Simulation summary

At the r2SCAN+rVV10 level, CdMnSe2 [Pna21, No. 33] shows a unit cell volume (16 atoms) of 423.4 Å³.